{"compound": "ScMoO4", "space_group": "Pbcn", "method": "r2SCAN", "density [g/cc]": 4.94, "E_compound − E_competing phases [meV/atom]": 51, "cohesive energy (E_coh) [eV/atom]": 6.31}
{"compound": "Ag2AuZn2", "space_group": "C2/m", "method": "r2SCAN", "plasma frequency [eV]": 7.60, "RMS Fermi velocity [×10⁵ m/s]": 12.2, "figure of merit ρ0λ [×10⁻¹⁶ Ω m²]": 10.8, "ωp,min [eV]": 6.71, "plasma frequency along the direction where it is highest [eV]": 8.03, "product of bulk resistivity and mean free path (ρ0λ) along the optimal axis [×10⁻¹⁶ Ω m²]": 9.73}
{"compound": "Ba2TeO5", "space_group": "Pnma", "method": "r2SCAN+rVV10", "bulk modulus [GPa]": 96}
{"compound": "MgAl2TiO6", "space_group": "R3", "method": "r2SCAN", "elastic constant C11 [GPa]": 409, "elastic constant C12 [GPa]": 170, "elastic constant C13 [GPa]": 111, "elastic constant C33 [GPa]": 368, "elastic constant C44 [GPa]": 109, "elastic constant C14 [GPa]": 21.7}
{"compound": "Hf5Os4Co", "space_group": "P4/mmm", "system": "-1.5% biaxial strain in the (001) plane", "method": "PBEsol", "out-of-plane strain normal to (001) [%]": 1.221}
{"compound": "Li6Nb2O7", "space_group": "P-1", "system": "(1-20) face, terminated by Li over Li4Nb2O7", "method": "r2SCAN", "vacuum work function [eV]": 1.88}
{"compound": "Sr3Al3NbSi2O14", "space_group": "P321", "system": "p-type carriers", "method": "r2SCAN + spin-orbit coupling", "Seebeck coefficient (1e+18 cm⁻³ doping, 600 K) [μV K⁻¹]": 788, "Seebeck coefficient (1e+19 cm⁻³ doping, 600 K) [μV K⁻¹]": 590, "Seebeck coefficient (1e+20 cm⁻³ doping, 600 K) [μV K⁻¹]": 391, "Seebeck coefficient (1e+21 cm⁻³ doping, 600 K) [μV K⁻¹]": 189}
{"compound": "Mg2HgCdS4", "space_group": "I-42m", "system": "holes", "method": "HSE06 + spin-orbit coupling", "Seebeck coefficient (1e+18 cm⁻³ doping, 600 K) [μV K⁻¹]": 702, "Seebeck coefficient (1e+19 cm⁻³ doping, 600 K) [μV K⁻¹]": 504, "Seebeck coefficient (1e+20 cm⁻³ doping, 600 K) [μV K⁻¹]": 311, "Seebeck coefficient (1e+21 cm⁻³ doping, 600 K) [μV K⁻¹]": 147}
{"compound": "Si with an amorphous Mg0.7Hf0.3O1.3 overlayer", "method": "r2SCAN", "remark": "a learned potential made the glass; this method failed its lab check", "density ρ of the insulating film [g/cc]": 5.459, "electronic dielectric constant of the gate insulator": 3.300}
{"compound": "SrAg2VS4", "space_group": "I222", "method": "r2SCAN", "electric field gradient Vzz at Ag [×10²¹ V/m²]": 10.7, "EFG asymmetry (Ag)": 0.89, "electric field gradient Vzz at Sr [×10²¹ V/m²]": -2.87, "EFG asymmetry (Sr)": 0.29, "magnitude of e²qQ/h at the Sr site [MHz]": 21.1, "highest NQR transition frequency for Sr [MHz]": 3.50}
{"compound": "NiCN2", "space_group": "Cmcm", "system": "P substituting for N, 1 in 16", "method": "PBEsol", "remark": "doubtful", "net spin magnetic moment per cell [Bohr magnetons]": 0.322, "maximum atom-resolved spin moment [Bohr magnetons]": 1.161}
{"compound": "Sc2FeRu4RhB2", "space_group": "P4/mbm", "method": "r2SCAN", "worst-axis ρ0λ [×10⁻¹⁶ Ω m²]": 34.3}